Calculated properties

HSE predicts that rhombohedral CaGeSe₂ (space group R3̄m, no. 166) has a calculated min. direct gap of 1.94 eV. HSE predicts that Sr2Cr2O7 (space group P-1) has a calculated min. direct gap of 2.30 eV. r2SCANh gives Mg4HfTi5O16 (space group Cm) a calculated min. direct gap of 4.19 eV, a calculated Eg (with SOC) of 4.08 eV, a mass density of 4.45 g cm⁻³ and an energy relative to competing phases of 79 meV atom⁻¹. HSE06+D3 predicts that orthorhombic Sc₂TeSe₂ (space group Immm, no. 71) has a calculated min. direct gap of 1.96 eV, a calculated Eg (with SOC) of 0.89 eV, a mass density of 4.95 g cm⁻³ and an energy relative to competing phases of 50 meV atom⁻¹. HSE predicts that RbYbS2 (space group R-3m) has a calculated min. direct gap of 2.27 eV. HSE predicts that triclinic FrSnS₃ (space group P1̄, no. 2) has a calculated min. direct gap of 2.87 eV, a calculated Eg (with SOC) of 2.75 eV and a calculated lowest direct bandgap including spin-orbit interaction of 2.87 eV. r²SCAN gives orthorhombic La₃BiO₇ (space group Cmcm, no. 63) a calculated min. direct gap of 2.21 eV and a calculated Eg (with SOC) of 1.94 eV. HSE predicts that triclinic CeCl₆F₂ (space group P1̄, no. 2) has a calculated min. direct gap of 1.68 eV, a calculated Eg (with SOC) of 1.55 eV and a calculated lowest direct bandgap including spin-orbit interaction of 1.58 eV. HSE gives NaHgCrCl6 (space group P-31c) a calculated min. direct gap of 3.87 eV and a calculated Eg (with SOC) of 3.81 eV. HSE gives orthorhombic Na₂LiBr₃ (space group Immm, no. 71) a calculated min. direct gap of 5.63 eV, a calculated Eg (with SOC) of 5.45 eV and a calculated lowest direct bandgap including spin-orbit interaction of 5.45 eV. HSE gives orthorhombic ZnAlAsS (space group Pmn2₁, no. 31) a calculated min. direct gap of 2.59 eV and a calculated Eg (with SOC) of 2.54 eV. HSE predicts that K2MnSnTe4 (space group I-42m) has a calculated min. direct gap of 1.80 eV and a calculated Eg (with SOC) of 1.41 eV. HSE gives tetragonal LiAcOTe (space group P4/nmm, no. 129) a calculated min. direct gap of 3.11 eV, a calculated Eg (with SOC) of 2.78 eV and a calculated lowest direct bandgap including spin-orbit interaction of 2.78 eV. r²SCAN predicts that cubic TiTcCoGe (space group F4̄3m, no. 216) has a calculated min. direct gap of 0.14 eV. GW (G₀W₀@r2SCAN) predicts that hexagonal BaZn₃ScGaO₇ (space group P6₃mc, no. 186) has a calculated min. direct gap of 4.73 eV, a VBM quasiparticle weight Z of 0.77, a Z(CBM) of 0.83, a calculated Eg (with SOC) of 4.73 eV and a calculated lowest direct bandgap including spin-orbit interaction of 4.73 eV. HSE gives orthorhombic InSbS₃ (space group Pnma, no. 62) a calculated min. direct gap of 2.27 eV. HSE predicts that Nb-1212 (Sr₂GdCu₂NbO₈) (space group I4/mcm, no. 140) has a calculated min. direct gap of 3.23 eV. HSE predicts that orthorhombic perovskite KNbO₃ has a calculated min. direct gap of 4.36 eV and a calculated Eg (with SOC) of 3.41 eV. HSE predicts that AgBiMoO5 (space group C2/c) has a calculated min. direct gap of 1.59 eV, a calculated Eg (with SOC) of 1.39 eV and a calculated lowest direct bandgap including spin-orbit interaction of 1.44 eV. HSE gives monoclinic Sr₄ScMoO₈ (space group P2/m, no. 10) a calculated min. direct gap of 1.13 eV. In experiments on AgCd2GaS4 (orthorhombic, Pmn21), the optical gap is 2.15 eV (300 K). r²SCAN predicts that tetragonal AgCd₂GaS₄ (space group I4̄2m, no. 121) has a calculated min. direct gap of 1.45 eV. r2SCAN+rVV10 predicts that triclinic Rb₃H₂I₃ (space group P1̄, no. 2) has a calculated min. direct gap of 4.43 eV and a calculated Eg (with SOC) of 4.19 eV. Measurements on LiAsO3 (C2/c) find a density of 3.66 g/cm³ (single crystal, pycnometry). HSE gives ilmenite-type LiAsO₃ a calculated min. direct gap of 6.23 eV, a mass density of 4.53 g cm⁻³ and an energy relative to competing phases of -23 meV atom⁻¹. HSE predicts that monoclinic RbAgTc₂O₈ (space group C2/m, no. 12) has a calculated min. direct gap of 3.29 eV and a calculated Eg (with SOC) of 3.22 eV. r2SCAN+U gives spinel FeV₂O₄ a calculated min. direct gap of 1.12 eV. HSE predicts that monoclinic Ge₃S₂Cl₂ (space group C2/m, no. 12) has a calculated min. direct gap of 2.09 eV and a calculated Eg (with SOC) of 1.43 eV. HSE predicts that monoclinic CaNi₂O₄ (space group C2/m, no. 12) has a calculated min. direct gap of 1.88 eV. HSE gives tetragonal Ag₂InAlSe₄ (space group I4̄, no. 82) a calculated min. direct gap of 1.61 eV. r2SCAN+rVV10 gives YBO3 (space group R32) a calculated min. direct gap of 5.79 eV. HSE gives tetragonal NaAlTe₂ (space group I4̄2d, no. 122) a calculated min. direct gap of 3.09 eV. HSE gives monoclinic C₁₆H₁₄MnN₈ (space group P2₁/c, no. 14) a calculated min. direct gap of 3.93 eV. r2SCAN+rVV10 gives triclinic Rh₂GeS₅ (space group P1̄, no. 2) a calculated min. direct gap of 0.52 eV.